β-RuP4 in P-1 / PET-OMAD-S (machine-learned potential) / unit-cell volume: 229.8 Å³ / number of formula units Z: 3
K2SrSiO4 in I-42m / HSE06 / unit-cell volume (16 atoms): 272.2 Å³ / volume per atom: 17.01 Å³
L12 NiPt3 in Pm-3m / r²SCAN+rVV10 / unit-cell volume (4 atoms): 56.51 Å³
NiAuPd2In2 in P3m1 / SevenNet-0 (machine-learned potential) / unit-cell volume (Z = 1): 100.5 Å³
MgTiO3 in P4mm / MS2 / unit-cell volume: 61.55 Å³ / number of formula units Z: 1 / volume per atom: 12.31 Å³
Pd5Zn in C2/m / MACE-MPA-0 (machine-learned potential) / unit-cell volume (12 atoms): 182.6 Å³
Ca3Au4In7 in C2/m / r2SCAN / unit-cell volume: 662.2 Å³ / number of formula units Z: 2 / volume per atom: 23.65 Å³
HgGeSe in Pmn21 / PBEsol / unit-cell volume (6 atoms): 147.9 Å³
K2LiYH5 in P4/nmm / PBE / unit-cell volume (18 atoms): 273.1 Å³
Ho4DyMn2Sb in I4/mcm / PBE / unit-cell volume: 803.5 Å³ / number of atoms in the cell: 32
Sc4Ir2Zn in R-3m / r2SCAN / unit-cell volume (hexagonal axes, 21 atoms): 400.4 Å³
Cd3Zn7Al4Se15 in P1 / r2SCAN / unit-cell volume (29 atoms): 715.7 Å³ / volume per atom: 24.68 Å³
YCu2Al3 in P6/mmm / LDA / unit-cell volume (6 atoms): 94.59 Å³
HfTa2Fe3 in P4/mmm / PBEsol / unit-cell volume (Z = 1): 85.06 Å³
Rb2Hg3Ti2S8 in P-1 / r2SCAN / unit-cell volume (15 atoms): 418.7 Å³
Fe3Se in Cmcm / HSE06 / unit-cell volume: 243.3 Å³ / number of formula units Z: 4
WMoTc2 in Fm-3m / r2SCAN / unit-cell volume: 240.8 Å³ / number of formula units Z: 4 / volume per atom: 15.05 Å³
SrZnSbF in P4/nmm / HSE06 / unit-cell volume: 176.8 Å³ / number of formula units Z: 2
MgAl4N4 in R-3m / r2SCAN / unit-cell volume (hexagonal axes, 27 atoms): 296.2 Å³ / volume per atom: 10.97 Å³
GaCrGeS5 in Cmc21 / r²SCAN+rVV10 / unit-cell volume (32 atoms): 724.5 Å³ / volume per atom: 22.64 Å³
SnPtCo2O4 in C2/m / PET-OMAD-S (machine-learned potential) / unit-cell volume (16 atoms): 172.2 Å³
YAg3PdO4 in C2/m / r2SCAN / unit-cell volume (Z = 4): 548.6 Å³
Ti3NbPdPt in I4/mmm / GAM / unit-cell volume: 396.2 Å³ / number of formula units Z: 4
B8 AlP / LDA / unit-cell volume: 62.55 Å³ / number of formula units Z: 2
Mn3ZnGa4 in P4/mmm / r2SCAN / unit-cell volume (8 atoms): 114.6 Å³
rock salt LaN in Fm-3m / MACE-MPA-0 (machine-learned potential) / unit-cell volume (8 atoms): 149.0 Å³ / volume per atom: 18.62 Å³
Ge4SSe2Te in Pm / rev-vdW-DF2 / unit-cell volume: 192.9 Å³ / number of atoms in the cell: 8
KLuCuS3 in Cmcm / r2SCAN / unit-cell volume (Z = 4): 549.4 Å³
simple cubic Sb / SevenNet-0 (machine-learned potential) / unit-cell volume (1 atom): 29.98 Å³ / volume per atom: 29.98 Å³
TcOCl4 in P21/c / r²SCAN+rVV10 / unit-cell volume: 560.4 Å³ / number of atoms in the cell: 24
CaLaRuCu in Amm2 / vdW-DF-C09 / unit-cell volume: 176.6 Å³ / number of atoms in the cell: 8
KNbWO6 in Pmn21 / r2SCAN / unit-cell volume: 246.1 Å³ / number of atoms in the cell: 18